{"compound": "Cu2TiCl6", "space_group": "#146", "method": "HSE06+D3(BJ)", "lowest optical phonon at the zone centre (negative if imaginary) [cm⁻¹]": 54.94}
{"compound": "LaCrSe3", "space_group": "#62", "system": "temperature: 300 K", "method": "r2SCAN meta-GGA", "median speed (heat carriers along the best direction) [km/s]": 1.6, "median lifetime (heat carriers along the best direction) [ps]": 7.6}
{"compound": "La2NiIrO6", "space_group": "#2", "method": "r2SCAN+U", "energy of formation [eV/atom]": -2.48}
{"compound": "Sr5Ca3Si4", "space_group": "#6", "system": "CB electrons", "method": "r2SCAN + SOC", "remark": "The undoped crystal's own electrons and holes change the coefficient by 10 μV/K or more up to 10¹⁹ per cm³ at 900 K, and the second set's often at heavier doping and lower temperature too. Those values hang on the gap, and on giving electrons and holes the same relaxation time. r2SCAN usually makes a gap too narrow. HSE06 gives these bands a gap of 0.84 eV", "highest power factor over relaxation time (with a coefficient of at least 100 microvolt per K, 300 K) [×10¹⁰ W/(m K² s)]": 3.0, "highest power factor over relaxation time (with a coefficient of at least 100 microvolt per K, 600 K) [×10¹⁰ W/(m K² s)]": 9.1}
{"compound": "La2Ir3AuSn4", "space_group": "#115", "method": "r2SCAN meta-GGA", "absorption of a small sphere in water (400 to 700 nm) [μm²/μm³]": 21, "absorption of a small sphere in water (700 to 1350 nm) [μm²/μm³]": 7.3}
{"compound": "ramsdellite TiO2", "system": "+2.4% (100) biaxial strain, out-of-plane dimension fixed", "method": "r2SCAN meta-GGA", "lowest optical phonon at the zone centre (negative if imaginary) [cm⁻¹]": 46.51, "mean electronic relative permittivity": 5.666, "long-wavelength refractive index (mean over directions)": 2.380, "expt.": "unstrained TiO2 (phase not stated): refractive index 2.586; unstrained TiO2 (rutile, P42/mnm): electronic permittivity 7.37 (weighted mean over directions)"}
{"compound": "Cs2Rb8Cr11Te16 (010) surface", "space_group": "#1", "method": "r2SCAN meta-GGA", "surface energy [J/m2]": 0.12}
{"compound": "PbAcCu2F8", "space_group": "#82", "method": "r2SCAN+U", "sizes of spin moments (with spin-orbit coupling, Cu) [μB]": 0.42, "net spin moment (with spin-orbit coupling) [μB per formula unit]": 0.99}
{"compound": "CaFe2Al3", "space_group": "P4/mmm", "method": "rev-vdW-DF2", "net moment [μB/atom]": 0.18}
{"compound": "La12Ni6Ga", "space_group": "#204", "method": "r2SCAN meta-GGA", "remark": "metallic, and in good metals electrons carry most of the heat", "bulk over shear modulus": 3.41, "longitudinal sound speed [km/s]": 2.88, "transverse sound speed [km/s]": 1.32, "mean sound speed [km/s]": 1.49, "Debye temperature [K]": 147, "minimum lattice thermal conductivity [W/(m K)]": 0.34}
{"compound": "CaIn2P2", "space_group": "P63/mmc", "method": "r2SCAN+rVV10", "bulk modulus [GPa]": 62}
{"compound": "La2Pd5Sn2", "space_group": "#123", "method": "r2SCAN meta-GGA", "mean Bader basin volume (La) [Å³]": 21.5, "mean Bader basin volume (Pd) [Å³]": 20.7, "mean Bader basin volume (Sn) [Å³]": 22.4}
{"compound": "Sc2Ni3P4", "space_group": "#115", "method": "r2SCAN meta-GGA", "electrons per atom (filled shells, Sc 3d)": 2.0, "band centre from the Fermi level (filled shells, Sc 3d) [eV]": -2.92, "electrons per atom (filled shells, Ni 3d)": 8.9, "band centre from the Fermi level (filled shells, Ni 3d) [eV]": -2.81, "electrons per atom (filled shells, P 3p)": 3.8, "band centre from the Fermi level (filled shells, P 3p) [eV]": -5.14}
{"compound": "NaTlMnCl5", "space_group": "C2/c", "method": "r2SCAN+U+rVV10", "band centre from the valence band top (filled shells, Cl 3p) [eV]": -1.87}
{"compound": "Fe3Ni2", "space_group": "#166", "method": "r2SCAN meta-GGA", "field gradient Vzz (Ni) [×10²¹ V/m²]": -1.27, "field gradient's asymmetry (Ni)": 0.00, "quadrupole coupling size (Ni) [MHz]": 4.97, "highest NQR line (Ni) [MHz]": 2.48}
{"compound": "Ag3MnCr2Se6", "space_group": "#12", "method": "r2SCAN meta-GGA", "field gradient Vzz (Mn) [×10²¹ V/m²]": 0.62, "field gradient's asymmetry (Mn)": 0.36, "quadrupole coupling size (Mn) [MHz]": 4.95, "highest NQR line (Mn) [MHz]": 1.45, "field gradient Vzz (Cr) [×10²¹ V/m²]": 0.41, "field gradient's asymmetry (Cr)": 0.84}
{"compound": "a-Y0.7Zr0.3O1.65–4H-SiC interface", "method": "r2SCAN with hybrid band edges", "remark": "a learned potential made the glass; this method failed a lab check: barrier for electrons", "electron barrier [eV]": 0.376}
{"compound": "Sr2Ga2Ge", "space_group": "#12", "method": "r2SCAN meta-GGA", "permittivity at 633 nm (ε1)": 3.1, "permittivity at 633 nm (ε2)": 17}
{"compound": "amorphous Si–As–Sb–Se (25 at.% Si, 7 at.% As, 10 at.% Sb and 58 at.% Se)", "method": "r2SCAN meta-GGA", "remark": "a learned potential made the glass", "static dielectric constant": 7.966}
{"compound": "CsFe4Te4", "space_group": "Cmmm", "method": "r2SCAN meta-GGA", "volume [Å³/atom]": 31.8}
{"compound": "Ca4InO5", "space_group": "#87", "method": "DFT (PBEsol)", "shear modulus [GPa]": 65, "Young's modulus [GPa]": 163}
{"compound": "K2AsOF5", "space_group": "#107", "method": "r2SCAN meta-GGA", "r2SCAN gap without the coupling [eV]": 4.29}
{"compound": "Co2RhNi3Cd6", "space_group": "#71", "method": "r2SCAN meta-GGA", "lowest optical phonon at the zone centre (negative if imaginary) [cm⁻¹]": 33.63}
{"compound": "TlAs2O6", "space_group": "#162", "method": "r2SCAN meta-GGA", "electron density of states mass [m_e]": 0.29, "effective density of conduction states at 300 K [per cm³]": 3.9e+18, "distance to the next conduction band [eV]": 2.68, "hole mass [m_e]": 1.7, "hole density of states mass [m_e]": 4.1, "effective density of valence states at 300 K [per cm³]": 2.1e+20}
{"compound": "AgCd2GaS4", "space_group": "I-42m", "system": "Cd on Ag's site", "method": "HSE06 hybrid DFT", "transition level above valence band (+1/0) [eV]": 2.07, "transition level below conduction band (+1/0) [eV]": 0.03}
{"compound": "YCoGa3", "space_group": "#221", "method": "r2SCAN meta-GGA", "mean Bader basin volume (Y) [Å³]": 14.7, "mean Bader basin volume (Co) [Å³]": 14.7, "mean Bader basin volume (Ga) [Å³]": 17.9}
{"compound": "BaSrSn4", "space_group": "#216", "method": "r2SCAN meta-GGA", "permittivity at 633 nm (ε1)": -14, "permittivity at 633 nm (ε2)": 12}
{"compound": "La2AuGa7", "space_group": "#115", "system": "point defect V_Ga^{×} (site 1 of 5), 30-site supercell", "method": "DFT (PBEsol)", "density of states within about 0.4 eV of the Fermi level [states/eV per atom]": 0.350}
{"compound": "Hf3ZrO8", "space_group": "I-42m", "system": "interstitial Hf", "method": "HSE06 hybrid DFT", "remark": "further charges may be stable", "transition level above valence band (+4/+2) [eV]": 4.07, "transition level below conduction band (+4/+2) [eV]": 2.10, "transition level above valence band (+2/+1) [eV]": 4.70, "transition level below conduction band (+2/+1) [eV]": 1.47, "transition level above valence band (+1/0) [eV]": 4.72, "transition level below conduction band (+1/0) [eV]": 1.45}
{"compound": "Cd2SnO4", "space_group": "#12", "method": "DFT (PBEsol)", "bulk modulus [GPa]": 81}
{"compound": "BaCo(SeO3)2", "space_group": "#62", "method": "r2SCAN+U", "remark": "without LO-TO splitting", "top optical phonon [cm-1]": 820}
{"compound": "CsKPdH2", "space_group": "I4mm", "method": "r2SCAN meta-GGA", "hole mass (in the ab plane) [m_e]": 1.4}